Calculated properties

| Compound | Symmetry | System | lab value | Functional | Result |
|---|---|---|---|---|---|
| Hf-Bi compound Hf5Bi | Cmmm | - | - | DFT (r2SCAN) | energy above the hull (EAH) 51 meV/atom; E_coh per atom 5.74 eV per atom; DOS at the Fermi level 1.12 per eV per atom; bare linear specific-heat coefficient γb 15.84 mJ/(mol K²); density 13.53 g cm⁻³; ΔEf with SOC -0.035 eV per atom |
| La-Mn-Cu compound La2Mn2Cu15 | R-3m | - | - | DFT (r2SCAN) | energy above the hull (EAH) 22 meV/atom; E_coh per atom 3.92 eV per atom; DOS at the Fermi level 0.52 per eV per atom; bare linear specific-heat coefficient γb 23.4 mJ/(mol K²); density 8.18 g cm⁻³ |
| L12 CoNi3 | Pm-3m | - | - | r2SCAN, harmonic, at constant volume | CV(298 K) from r2SCAN harmonic phonons 91.6 J/(mol K) |
| ordered Co3Al0.5Ga0.5 | P4/mmm | (110)-plane biaxial strain: -0.75% | - | PBEsol+DMFT | Sommerfeld coefficient γ 49.64 mJ/(mol K²) |
| La-Ag-Au compound La8Ag2Au | C2/m | - | - | DFT (r2SCAN) | energy above the hull (EAH) 20 meV/atom; E_coh per atom 3.94 eV per atom; DOS at the Fermi level 0.93 per eV per atom; bare linear specific-heat coefficient γb 24.2 mJ/(mol K²); density 7.22 g cm⁻³; ΔEf with SOC -0.256 eV per atom |
| calcium titanate (CaTiO3) | R-3 | - | CaTiO3 (Pnma): linear thermal expansion coefficient 13.04 10⁻⁶/K (298 to 773 K), heat capacity 97.65 J/(mol K) (298 K); CaTiO3 (orthorhombic perovskite, Pnma): Grüneisen parameter 1.7 (293 K); CaTiO3 (perovskite, Pnma): standard entropy 93.722 J/(mol K) (298 K) | PET-OMAD-S (machine-learned potential) | isotropically averaged linear thermal expansion coefficient (TEC) at 300 K 7.715 ppm/°C; heat-capacity-weighted average of the mode Grüneisen parameters at 300 K 1.196; constant-pressure heat capacity at 300 K 97.30 J/(mol K); entropy S at T = 298.15 K 90.10 J/(mol K) |
| Y3Ir4P4 (yttrium iridium phosphide) | Immm | - | - | DFT (r2SCAN) | energy above the hull (EAH) 18 meV/atom; E_coh per atom 6.22 eV per atom; DOS at the Fermi level 0.27 per eV per atom; bare linear specific-heat coefficient γb 6.9 mJ/(mol K²); density 10.17 g cm⁻³; ΔEf with SOC -1.258 eV per atom |
| Nb2CP MAX phase | - | - | - | DFT (r2SCAN) | lattice vibrational entropy at 50 K 2.4 J/(mol K); lattice vibrational entropy at 100 K 16.4 J/(mol K); lattice vibrational entropy at 200 K 50.8 J/(mol K); lattice vibrational entropy at 298 K 80.0 J/(mol K); lattice vibrational entropy at 600 K 142.0 J/(mol K); lattice vibrational entropy at 1000 K 190.8 J/(mol K) |
| AuSnSe4 (gold tin selenide) | C2/m | - | - | r2SCAN+rVV10 | energy above the hull (EAH) 69 meV/atom; E_coh per atom 3.20 eV per atom; DOS at the Fermi level 0.29 per eV per atom; bare linear specific-heat coefficient γb 4.08 mJ/(mol K²); density 7.63 g cm⁻³; ΔEf with SOC -0.184 eV per atom |
| Ba-Pd-Au-Bi compound BaPdAuBi2 | P2_1/m | - | - | r2SCAN+rVV10 | energy above the hull (EAH) 39 meV/atom; E_coh per atom 3.75 eV per atom; DOS at the Fermi level 0.41 per eV per atom; bare linear specific-heat coefficient γb 4.90 mJ/(mol K²); density 10.44 g cm⁻³; ΔEf with SOC -0.603 eV per atom |
| Fe7PtN2 (iron platinum nitride) | Fm-3m | - | - | DFT (r2SCAN) | energy above the hull (EAH) 11 meV/atom; E_coh per atom 4.94 eV per atom; DOS at the Fermi level 0.38 per eV per atom; bare linear specific-heat coefficient γb 8.9 mJ/(mol K²); density 9.14 g cm⁻³; ΔEf with SOC -0.139 eV per atom |
| AlB2-type chromium diboride (CrB2) | - | under +2.25% shear between [1-100] and [11-20] | unstrained CrB2 (P6/mmm): Sommerfeld coefficient 13.59 mJ/(mol K²) | PBEsol+DMFT | Sommerfeld coefficient γ 18.243 mJ/(mol K²) |
| Mg-Ti-Rh-Ir compound MgTiRhIr | F-43m | - | - | DFT (r2SCAN) | energy above the hull (EAH) 0.0 meV/atom; E_coh per atom 5.59 eV per atom; DOS at the Fermi level 0.07 per eV per atom; bare linear specific-heat coefficient γb 0.68 mJ/(mol K²); density 10.5 g cm⁻³; ΔEf with SOC -0.840 eV per atom |
| BeCdGe2P4 | I-4 | - | - | PET-OMAD-S (machine-learned potential) | isotropically averaged linear thermal expansion coefficient (TEC) at 300 K 4.635 ppm/°C; heat-capacity-weighted average of the mode Grüneisen parameters at 300 K 0.614; constant-pressure heat capacity at 300 K 170.08 J/(mol K); entropy S at T = 298.15 K 203.60 J/(mol K) |
| Li2MgSi (lithium magnesium silicide) | P-43m | element: Li | - | r2SCAN, harmonic, at constant volume | CV(298 K) from r2SCAN harmonic phonons 86.4 J/(mol K) |
| Sr2GaGe | P21/m | - | - | DFT (r2SCAN) | energy above the hull (EAH) 26 meV/atom; E_coh per atom 3.21 eV per atom; DOS at the Fermi level 0.51 per eV per atom; bare linear specific-heat coefficient γb 4.80 mJ/(mol K²); density 4.42 g cm⁻³ |
| Mn6GaGe (manganese gallium germanide) | P-6m2 | - | - | DFT (r2SCAN) | energy above the hull (EAH) 31 meV/atom; E_coh per atom 3.39 eV per atom; DOS at the Fermi level 0.63 per eV per atom; bare linear specific-heat coefficient γb 11.92 mJ/(mol K²); density 7.09 g cm⁻³ |
| Ba3YRh2O9 (barium yttrium rhodium oxide) | P-3m1 | - | - | DFT (r2SCAN) | energy above the hull (EAH) 11 meV/atom; E_coh per atom 5.43 eV per atom; DOS at the Fermi level 0.32 per eV per atom; bare linear specific-heat coefficient γb 11.4 mJ/(mol K²); density 6.78 g cm⁻³ |
| PdHf2O6 (palladium hafnium oxide) | Pnma | - | - | PET-MAD, harmonic, on a structure that the potential relaxed and DFT didn't | ω_upper/ω_lower of the lowest phonon gap (MLIP, 1 if none) 1; zero-point vibrational energy (ZPVE) from a machine-learning interatomic potential 71.6 meV/atom; S_vib (298 K, MLIP) 156.6 J/(mol K) |
| ordered CuBSe0.5S1.5 | C2 | - | - | DFT (r2SCAN) | heat capacity at 50 K and constant volume 14.8 J/(mol K); heat capacity at 100 K and constant volume 37.2 J/(mol K); heat capacity at 200 K and constant volume 65.6 J/(mol K); heat capacity at 298 K and constant volume 80.0 J/(mol K); heat capacity at 600 K and constant volume 93.6 J/(mol K); heat capacity at 1000 K and constant volume 97.6 J/(mol K) |
| Pt-Pd-Au-Ga compound PtPdAuGa | P4mm | - | - | PBEsol+DMFT | Sommerfeld coefficient γ 2.744 mJ/(mol K²) |
| YZnIn2 | P4/mmm | - | - | DFT (r2SCAN) | energy above the hull (EAH) 45 meV/atom; E_coh per atom 3.06 eV per atom; DOS at the Fermi level 0.29 per eV per atom; bare linear specific-heat coefficient γb 2.76 mJ/(mol K²); density 7.13 g cm⁻³ |
| Ti-Co-Au compound TiCo2Au | P4/mmm | - | - | DFT (r2SCAN) | energy above the hull (EAH) 114 meV/atom; E_coh per atom 4.56 eV per atom; DOS at the Fermi level 0.36 per eV per atom; bare linear specific-heat coefficient γb 3.40 mJ/(mol K²); density 11.43 g cm⁻³; ΔEf with SOC -0.201 eV per atom |
| CHA-type silica (SiO2) | - | - | SiO2 (amorphous): heat capacity 43.8 J/(mol K) (273 to 373 K) | DFT (r2SCAN) | heat capacity at 50 K and constant volume 7.5 J/(mol K); heat capacity at 100 K and constant volume 16.8 J/(mol K); heat capacity at 200 K and constant volume 33.0 J/(mol K); heat capacity at 298 K and constant volume 44.1 J/(mol K); heat capacity at 600 K and constant volume 62.1 J/(mol K); heat capacity at 1000 K and constant volume 69.3 J/(mol K) |